Compound; Symmetry; Functional; Hole Frohlich coupling; Hole polaron binding [meV]; Hole polaron mass [m_e]; Mean longitudinal polar phonon [meV]
NbO₂; No. 14; r²SCAN; 1.40; 89; 2.8; 62